DFT results

When GaO3Sc [#62] is calculated with r²SCAN, the distance to the next valence band is 0.00 eV.
We ran r2SCAN+rVV10 on Cs3InSe3 [#12] and found that its distance to the next valence band is 0.00 eV.
We ran r2SCAN+rVV10 on C6H16Cl2N12O [#36] and found that its distance to the next valence band is 0.00 eV.
We ran r2SCAN+rVV10 on SbSe6Tl3Y2 [#12] and found that its distance to the next valence band is 0.84 eV.
When ordered Sn0.25Ge0.75O2 [#71] is calculated with r²SCAN, the distance to the next valence band is 0.61 eV.
We ran r2SCAN+rVV10 on C30H34 [#2] and found that its distance to the next valence band is 0.45 eV.
When Pb6S5Se [#12] is calculated with r2SCAN+rVV10, the distance to the next valence band is 0.50 eV.
We ran r²SCAN on Mg2O3Zn [#9] and found that its distance to the next valence band is 0.01 eV.
When BaInSb [#156] is calculated with r2SCAN+rVV10, the distance to the next valence band is 1.16 eV.
We ran r2SCAN+rVV10 on C13H13FO4S [#2] and found that its distance to the next valence band is 0.14 eV.
When Cs2Ag2HfTe4 [C222] is calculated with r2SCAN+rVV10, the distance to the next valence band is 0.40 eV.
When CaIrO3-type MgO3Si is calculated with r²SCAN, the distance to the next valence band is 0.00 eV.
When FrLa2F7 [Cmmm] is calculated with r²SCAN, the distance to the next valence band is 0.00 eV.
When O12Sc6W [#148] is calculated with r²SCAN, the distance to the next valence band is 0.13 eV.
We ran r2SCAN+rVV10 on Fr2O5Se2 [#8] and found that its distance to the next valence band is 0.21 eV.
When B2O6Pb2Sr [#147] is calculated with r2SCAN+rVV10, the distance to the next valence band is 0.24 eV.
When ordered K1.5Na0.5HfS3 [#12] is calculated with r²SCAN, the distance to the next valence band is 0.00 eV.
We ran r²SCAN on Na2O4RbTa [#121] and found that its distance to the next valence band is 0.00 eV.
When Ba3LaS6Sc [#167] is calculated with r2SCAN+rVV10, the distance to the next valence band is 0.00 eV.
When C12H14I2N2O8 [#2] is calculated with r2SCAN+rVV10, the distance to the next valence band is 0.00 eV.
When C12H9BrClN3O3 [#9] is calculated with r2SCAN+rVV10, the distance to the next valence band is 0.00 eV.
We ran r²SCAN on CaWON2 [P1] and found that its distance to the next valence band is 0.15 eV.
We ran r²SCAN on AgGeS3Sc [#63] and found that its distance to the next valence band is 0.24 eV.
We ran r2SCAN+rVV10 on C16H14Cl2N2 [#2] and found that its distance to the next valence band is 0.00 eV.
We ran r²SCAN on Ca5N6Si2 [#12] and found that its distance to the next valence band is 0.03 eV.
We ran r2SCAN+rVV10 on ordered W0.75Mo0.25Se0.5S1.5 [#156] and found that its distance to the next valence band is 0.08 eV.
We ran r²SCAN on CuPbSScSe2 [#63] and found that its distance to the next valence band is 0.00 eV.
When Cd3Cl3P [#164] is calculated with r2SCAN+rVV10, the distance to the next valence band is 0.00 eV.
When CdTl2SnPo4 [I-42m] is calculated with r2SCAN+rVV10, the distance to the next valence band is 0.40 eV.
We ran r2SCAN+rVV10 on Nd2PrSe6Tl3 [#12] and found that its distance to the next valence band is 1.03 eV.
When Rb3Bi2PaO9 [P-3m1] is calculated with r²SCAN, the distance to the next valence band is 0.00 eV.
When Na2Tl2OBr2 [I4/mmm] is calculated with r2SCAN+rVV10, the distance to the next valence band is 0.47 eV.